Calculated properties

Sr2Au3Cd14 (space group R-3m)
functional: r2SCAN meta-GGA
unit cell volume (hexagonal axes, Z = 3): 1281 Å³

Cd4TeSe3 (space group P-43m)
functional: SevenNet-l3i5 (machine-learned potential)
unit cell volume: 251.2 Å³
number of atoms in the cell: 8

CuMgSTe (space group P4/mmm, tetragonal)
functional: PBEsol+D3(BJ)
unit cell volume (4 atoms): 74.26 Å³

RuNb7 (space group I4/mmm, tetragonal)
functional: r2SCAN meta-GGA
unit cell volume (16 atoms): 277.1 Å³

Sc2Y2O (space group P4/mmm, tetragonal)
functional: r²SCAN+rVV10
unit cell volume: 108.1 Å³
number of formula units Z: 1
volume per atom: 21.62 Å³

AlZn2Ni3 (space group P4/mmm, tetragonal)
functional: r2SCAN meta-GGA
unit cell volume (Z = 1): 69.84 Å³
volume per atom: 11.64 Å³

4H-Ge
functional: GFN1-xTB (tight binding)
unit cell volume: 195.0 Å³
number of atoms in the cell: 8

GaIn4As2N3 (space group C2/m, monoclinic)
functional: PET-MAD-S 1.6 (machine-learned potential)
unit cell volume (20 atoms): 331.2 Å³

SnPb5Se6 (space group P-3m1, trigonal)
functional: r2SCAN meta-GGA
unit cell volume (12 atoms): 349.6 Å³

Au2Ca2Ba (space group I4/mmm, tetragonal)
functional: SevenNet-0 (machine-learned potential)
unit cell volume (Z = 2): 326.3 Å³
volume per atom: 32.63 Å³

Hf3Te2 (space group I4/mmm)
functional: rev-vdW-DF2
unit cell volume (10 atoms): 245.1 Å³

Hf3S2Se3Te (space group P3m1, trigonal)
functional: r²SCAN+rVV10
unit cell volume: 226.0 Å³
number of formula units Z: 1

CuIrZr (space group Cmcm, orthorhombic)
functional: r²SCAN+D3(BJ)-ATM+SOC
unit cell volume (Z = 4): 194.6 Å³

VTiSiC (space group P-6m2, hexagonal)
functional: r2SCAN meta-GGA
unit cell volume (Z = 2): 95.92 Å³

Zn2GeO4 (space group I-42d, tetragonal)
functional: r2SCAN meta-GGA
unit cell volume (Z = 4): 338.9 Å³

AgMg3 (space group P63/mmc)
functional: GGA-PBEsol
unit cell volume (Z = 2): 156.3 Å³

θ-CuAl2
functional: PBE+D3(BJ)
unit cell volume (Z = 4): 171.0 Å³
volume per atom: 14.25 Å³

In2PtLi (space group Fm-3m, cubic)
functional: GGA-PBEsol
unit cell volume (Z = 4): 276.1 Å³
volume per atom: 17.26 Å³

tetragonal CrB (space group I41/amd)
functional: GGA-PBE
unit cell volume: 133.3 Å³
number of atoms in the cell: 16

Na2Nd2CuB3O9 (space group Ima2, orthorhombic)
functional: r2SCAN meta-GGA
unit cell volume: 817.4 Å³
number of formula units Z: 4

Pt3PdSr2 (space group R-3m, rhombohedral)
functional: r2SCAN meta-GGA
unit cell volume (hexagonal axes, 18 atoms): 359.8 Å³

Pb2SnSiO8 (space group Immm, orthorhombic)
functional: DFT-LDA
unit cell volume: 279.9 Å³
number of formula units Z: 2

PtAg2SrGe (space group I4mm, tetragonal)
functional: r²SCAN+SOC
unit cell volume: 212.6 Å³
number of atoms in the cell: 10

MnSbS2Br (space group C2/m, monoclinic)
functional: PET-OMat-S (machine-learned potential)
unit cell volume: 474.2 Å³
number of atoms in the cell: 20
volume per atom: 23.71 Å³

MnRb2F6 (space group P-3m1, trigonal)
functional: GGA-PBE
unit cell volume (9 atoms): 152.7 Å³

TaAgF6 (space group P42/mcm, tetragonal)
functional: r2SCAN meta-GGA
unit cell volume (Z = 2): 235.2 Å³

GaAlN2 (space group R-3m)
functional: GGA-PBE
unit cell volume (hexagonal axes): 109.1 Å³
number of atoms in the cell: 12

YRb3Cl6 (space group R-3, rhombohedral)
functional: r²SCAN+D3(BJ)-ATM
unit cell volume (hexagonal axes): 1040 Å³
number of atoms in the cell: 30
volume per atom: 34.65 Å³

Sr4Sb2O (space group I4mm, tetragonal)
functional: GGA-PBEsol
unit cell volume: 416.1 Å³
number of atoms in the cell: 14

CsCl-type LiAg (space group Pm-3m, cubic)
functional: GGA-PBEsol
unit cell volume: 30.33 Å³
number of atoms in the cell: 2

Ba2NaO (space group Cmme, orthorhombic)
functional: r²SCAN+rVV10
unit cell volume (16 atoms): 710.2 Å³

AuIn2Pd2Sb (space group R-3m)
functional: PET-OMAD-S (machine-learned potential)
unit cell volume (hexagonal axes): 359.7 Å³
number of atoms in the cell: 18